Formula & Space group & Case & Functional & Remark & Result \\
\hline
monoclinic Cu2RhZn5 & C2/m, monoclinic & - & DFT (LDA) & - & density of states within about 0.4 eV of the Fermi energy 0.282 states/eV per atom \\
1T-vanadium diselenide & P-3m1, trigonal & - & BEEF-vdW & - & density of states within about 0.4 eV of the Fermi energy 0.702 states/eV per atom; spin polarization near EF 37.34 %; maximum site-projected spin moment 0.941 Bohr magnetons \\
orthorhombic Al10CuIr & Pmmm, orthorhombic & superlattice period 1 + 1 & v2-sregTM & - & density of states within about 0.4 eV of the Fermi energy 0.333 states/eV per atom \\
TiHf2NbO8 & Cm & - & DFT (LDA) & doubtful: the average over energy may be far from the value at the Fermi level itself, and can even change the other way & density of states within about 0.4 eV of the Fermi energy 0.600 states/eV per atom \\